Simulation summary

At the r2SCAN meta-GGA level, Ti3AlN (Pm-3m) shows an energy above hull (E_hull) of 55 meV/atom, a cohesive energy per atom of 5.52 eV per atom, an electronic density of states at the Fermi level N(E_F) of 0.78 per eV per atom, a γ_band of 9.15 mJ/(mol K²) and a D_calc of 4.41 g/cm^3.
At the r2SCAN meta-GGA level, L12 TiIr₃ shows a vibrational entropy at 50 K of 9.2 J/(mol K), a vibrational entropy at 100 K of 40.4 J/(mol K), a vibrational entropy at 200 K of 94.4 J/(mol K), a vibrational entropy at 298 K of 131.2 J/(mol K), a vibrational entropy at 600 K of 198.8 J/(mol K) and a vibrational entropy at 1000 K of 249.2 J/(mol K).
At the r2SCAN meta-GGA level, non-crystalline B₂₄Fe₅₆Si₂₀ (remark: a learned potential made the glass) shows a vibrational entropy at 300 K of 2.68 k_B per atom and a ZPVE of 55.4 meV/atom.
According to r2SCAN meta-GGA, SrAg5 (P6/mmm) has a vibrational entropy at 50 K of 51.0 J/(mol K), a vibrational entropy at 100 K of 124.8 J/(mol K), a vibrational entropy at 200 K of 218.4 J/(mol K), a vibrational entropy at 298 K of 276.6 J/(mol K), a vibrational entropy at 600 K of 379.8 J/(mol K) and a vibrational entropy at 1000 K of 456.0 J/(mol K).
According to r2SCAN+rVV10, EuAcS₂ (P4/mmm) has an energy above hull (E_hull) of 12 meV/atom, a cohesive energy per atom of 5.50 eV per atom, an electronic density of states at the Fermi level N(E_F) of 0.31 per eV per atom, a γ_band of 2.96 mJ/(mol K²), a D_calc of 6.89 g/cm^3 and an E_form (SOC) of -2.396 eV per atom.
According to r2SCAN+rVV10, NaTeI4 (I-4m2) has an energy above hull (E_hull) of 36 meV/atom, a cohesive energy per atom of 2.11 eV per atom, an electronic density of states at the Fermi level N(E_F) of 0.16 per eV per atom, a γ_band of 2.28 mJ/(mol K²), a D_calc of 4.68 g/cm^3 and an E_form (SOC) of -0.535 eV per atom.
According to r2SCAN meta-GGA, La₄CoGe₂ (P2₁/m) has an energy above hull (E_hull) of 108 meV/atom, a cohesive energy per atom of 4.60 eV per atom, an electronic density of states at the Fermi level N(E_F) of 0.45 per eV per atom, a γ_band of 7.42 mJ/(mol K²) and a D_calc of 6.60 g/cm^3.
According to PBEsol+DMFT, the (110) surface of Fe₃Al₅ (P4/mmm) (slab thickness = 6.2 Å) has a γ_el of 75.312 mJ/(mol K²).
According to PBEsol+DMFT, RhCo₂ (P4/nmm) has a γ_el of 39.36 mJ/(mol K²).
At the r2SCAN+rVV10 level, Ba4BiSbN (I4mm) shows an energy above hull (E_hull) of 89 meV/atom, a cohesive energy per atom of 3.78 eV per atom, an electronic density of states at the Fermi level N(E_F) of 0.45 per eV per atom, a γ_band of 7.42 mJ/(mol K²), a D_calc of 5.76 g/cm^3 and an E_form (SOC) of -1.067 eV per atom.
According to r2SCAN meta-GGA, InAlO₃ (R3̄) has a C_v(50 K) of 8.5 J/(mol K), a C_v(100 K) of 28.0 J/(mol K), a C_v(200 K) of 67.0 J/(mol K), a C_v(298 K) of 90.0 J/(mol K), a C_v(600 K) of 114.0 J/(mol K) and a C_v(1000 K) of 120.5 J/(mol K).
At the r2SCAN+rVV10 level, Rb₂Te₅ (C2/m) shows a vibrational entropy at 50 K of 88.9 J/(mol K), a vibrational entropy at 100 K of 184.8 J/(mol K), a vibrational entropy at 200 K of 297.5 J/(mol K), a vibrational entropy at 298 K of 366.1 J/(mol K), a vibrational entropy at 600 K of 487.2 J/(mol K) and a vibrational entropy at 1000 K of 576.1 J/(mol K).